{"formula": "Se8S", "sg": "C2", "xc": "r2SCAN+rVV10", "V/N [Å3/atom]": 26.7}
{"formula": "Sc₈P₃OS₃", "sg": "R3̄m", "xc": "DFT (r2SCAN)", "V/N [Å3/atom]": 18.3}